{"formula": "Y2ScPd", "sg": "P4/mmm", "xc": "r2SCAN", "Curie point [K]": 393, "magnetic ordering temperature in the mean-field approximation [K]": 654, "TCW [K]": 654, "total magnon bandwidth W_mag [meV]": 373}
{"formula": "Pb2FeOsO6", "sg": "I4mm", "xc": "HSE06 with independent particles, at long wavelengths", "static-limit birefringence Δn(0) at the HSE06 independent-particle level": 0.014, "independent-particle refractive index n(λ → ∞) from the HSE06 band structure": 2.52}
{"formula": "SrBi2O4(100) grown on ZrSiO4(100)", "xc": "r2SCAN+rVV10 with HSE06 band edges", "VBO (SrBi2O4 relative to ZrSiO4) [eV]": 1.35, "CBO (SrBi2O4 relative to ZrSiO4) [eV]": -1.60}
{"formula": "orthorhombic BeCd2O3", "sg": "Imm2", "case": "under biaxial strain of -1.6% in the (001) plane", "xc": "DD-RSH-CAM", "computed electronic band gap [eV]": 2.91}